Simulation summary

When OSbTbZn [P4/nmm] is calculated with PBEsol, harmonic, the PBEsol vibrational entropy S_vib at 298 K is 144.0 J/(mol K), the lowest cell-doubling zone-boundary phonon frequency from PBEsol (imaginary frequencies given as negative) is 20 1/cm, the PBEsol maximum zone-center phonon frequency without the nonanalytic term is 464 1/cm, the centroid of the PBEsol phonon density of states is 185 1/cm, the PBEsol zero-point energy is 34.4 meV per atom and the band-edge ratio f_high/f_low of the first phonon stop band (PBEsol, 1 in the absence of a gap) is 1.40.
We ran PBEsol, harmonic on Cl6Cs2LiLu [Fm-3m] and found that its PBEsol vibrational entropy S_vib at 298 K is 427 J/(mol K), its lowest cell-doubling zone-boundary phonon frequency from PBEsol (imaginary frequencies given as negative) is 34 1/cm, its PBEsol maximum zone-center phonon frequency without the nonanalytic term is 284 1/cm, its centroid of the PBEsol phonon density of states is 125 1/cm, its PBEsol zero-point energy is 23.3 meV per atom and its top-to-bottom frequency ratio of the lowest-lying gap in the PBEsol phonon spectrum (1 when there is no gap) is 1.07.
When CN2O2Yb2 [P-3m1] is calculated with PBEsol, harmonic, the PBEsol vibrational entropy S_vib at 298 K is 150.5 J/(mol K), the lowest cell-doubling zone-boundary phonon frequency from PBEsol (imaginary frequencies given as negative) is 15 1/cm, the PBEsol maximum zone-center phonon frequency without the nonanalytic term is 2033 1/cm, the centroid of the PBEsol phonon density of states is 424 1/cm, the PBEsol zero-point energy is 78.9 meV per atom and the top-to-bottom frequency ratio of the lowest-lying gap in the PBEsol phonon spectrum (1 when there is no gap) is 1.05.
When CaF8Pb2Ra [I-4m2] is calculated with PBEsol, harmonic, the PBEsol vibrational entropy S_vib at 298 K is 410 J/(mol K) and the PBEsol harmonic phonon heat capacity C_V at 298 K is 280 J/(mol K).
We ran PBEsol, harmonic on CoO4SmSr [I4mm] and found that its PBEsol vibrational entropy S_vib at 298 K is 152.6 J/(mol K), its lowest cell-doubling zone-boundary phonon frequency from PBEsol (imaginary frequencies given as negative) is 62 1/cm, its PBEsol maximum zone-center phonon frequency without the nonanalytic term is 636 1/cm, its centroid of the PBEsol phonon density of states is 309 1/cm, its PBEsol zero-point energy is 57.6 meV per atom and its top-to-bottom frequency ratio of the lowest-lying gap in the PBEsol phonon spectrum (1 when there is no gap) is 1.06.
When KGaH2 [Cmcm] is calculated with PBEsol, harmonic, the PBEsol vibrational entropy S_vib at 298 K is 94.4 J/(mol K), the lowest cell-doubling zone-boundary phonon frequency from PBEsol (imaginary frequencies given as negative) is 32 1/cm, the PBEsol maximum zone-center phonon frequency without the nonanalytic term is 1606 1/cm, the centroid of the PBEsol phonon density of states is 523 1/cm, the PBEsol zero-point energy is 97.3 meV per atom and the top-to-bottom frequency ratio of the lowest-lying gap in the PBEsol phonon spectrum (1 when there is no gap) is 1.15.
When AlFeLa2O6 [R-3] is calculated with PBEsol, harmonic, the PBEsol vibrational entropy S_vib at 298 K is 209 J/(mol K), the lowest cell-doubling zone-boundary phonon frequency from PBEsol (imaginary frequencies given as negative) is 49 1/cm, the PBEsol maximum zone-center phonon frequency without the nonanalytic term is 698 1/cm, the centroid of the PBEsol phonon density of states is 325 1/cm, the PBEsol zero-point energy is 60.5 meV per atom and the top-to-bottom frequency ratio of the lowest-lying gap in the PBEsol phonon spectrum (1 when there is no gap) is 1.
When AsOSbSr4 [I4mm] is calculated with PBEsol, harmonic, the PBEsol vibrational entropy S_vib at 298 K is 281.4 J/(mol K), the lowest cell-doubling zone-boundary phonon frequency from PBEsol (imaginary frequencies given as negative) is 36 1/cm, the PBEsol maximum zone-center phonon frequency without the nonanalytic term is 318 1/cm, the centroid of the PBEsol phonon density of states is 137 1/cm, the PBEsol zero-point energy is 25.5 meV per atom and the top-to-bottom frequency ratio of the lowest-lying gap in the PBEsol phonon spectrum (1 when there is no gap) is 1.08.
When F6K2LiV [Fm-3m] is calculated with PBEsol, harmonic, the PBEsol vibrational entropy S_vib at 298 K is 271 J/(mol K), the lowest cell-doubling zone-boundary phonon frequency from PBEsol (imaginary frequencies given as negative) is 73 1/cm, the PBEsol maximum zone-center phonon frequency without the nonanalytic term is 536 1/cm, the centroid of the PBEsol phonon density of states is 237 1/cm, the PBEsol zero-point energy is 44.0 meV per atom and the top-to-bottom frequency ratio of the lowest-lying gap in the PBEsol phonon spectrum (1 when there is no gap) is 1.08.
We ran PBEsol, harmonic on N2NiZr2 [I4/mmm] and found that its PBEsol vibrational entropy S_vib at 298 K is 102.0 J/(mol K), its lowest cell-doubling zone-boundary phonon frequency from PBEsol (imaginary frequencies given as negative) is 90 1/cm, its PBEsol maximum zone-center phonon frequency without the nonanalytic term is 631 1/cm, its centroid of the PBEsol phonon density of states is 333 1/cm, its PBEsol zero-point energy is 61.9 meV per atom and its top-to-bottom frequency ratio of the lowest-lying gap in the PBEsol phonon spectrum (1 when there is no gap) is 1.51.
When ClPmTe [P4/nmm] is calculated with PBEsol, harmonic, the PBEsol vibrational entropy S_vib at 298 K is 117.3 J/(mol K), the lowest cell-doubling zone-boundary phonon frequency from PBEsol (imaginary frequencies given as negative) is 41 1/cm, the PBEsol maximum zone-center phonon frequency without the nonanalytic term is 257 1/cm, the centroid of the PBEsol phonon density of states is 132 1/cm, the PBEsol zero-point energy is 24.5 meV per atom and the top-to-bottom frequency ratio of the lowest-lying gap in the PBEsol phonon spectrum (1 when there is no gap) is 1.
When BaO6PbTe [P312] is calculated with PBEsol, harmonic, the PBEsol vibrational entropy S_vib at 298 K is 214.2 J/(mol K), the lowest cell-doubling zone-boundary phonon frequency from PBEsol (imaginary frequencies given as negative) is 30 1/cm, the PBEsol maximum zone-center phonon frequency without the nonanalytic term is 645 1/cm, the centroid of the PBEsol phonon density of states is 324 1/cm, the PBEsol zero-point energy is 60.2 meV per atom and the top-to-bottom frequency ratio of the lowest-lying gap in the PBEsol phonon spectrum (1 when there is no gap) is 1.12.